Simulation summary

P63/mmc Ta3AlC2(0001) on P-6m2 WC(10-11)
functional: r2SCAN+rVV10
work of separation: 5.65 J/m²
shortest distance across: 2.33 Å
contact potential: 0.884 eV

Fm-3m TbAs (100)/P6_3/mmc Al5C3N (0001) stack
functional: r2SCAN+rVV10
remark: this method failed a lab check: work of separation
work of separation: 0.84 J/m²

P-3m1 BaMg2Bi2 (10-11)/Fm-3m CaO (100) stack
functional: r2SCAN+rVV10
work of separation: 0.563 J/m²
shortest distance across: 2.04 Å
interface dipole: 1.38 eV

P63/mmc CuScO2(11-20) on Fd-3m Si(110)
functional: r2SCAN+rVV10
work of separation: 1.74 J/m²
shortest distance across: 1.70 Å
interface dipole: -1.87 eV

Fm-3m LiF (100)/R-3m CaCN2 (01-12) stack
functional: r2SCAN+rVV10
work of separation: 0.526 J/m²
shortest distance across: 2.10 Å
interface dipole: -0.426 eV

I4/mcm Mo2B (101)/C2/c Bi2Se3O10 (100) stack
functional: r2SCAN+rVV10
remark: this method failed a lab check: work of separation
work of separation: 3.16 J/m²

Fm-3m Pt(110) on I4/mmm Y2BiO2(101)
functional: r2SCAN+rVV10
work of separation: 2.58 J/m²
shortest distance across: 2.17 Å
contact potential: 1.83 eV

P6/mmm TaB2 (10-12)/Pm-3m LaSn3 (100) stack
functional: r2SCAN+rVV10
work of separation: 2.59 J/m²
shortest distance across: 2.71 Å
contact potential: -0.37 eV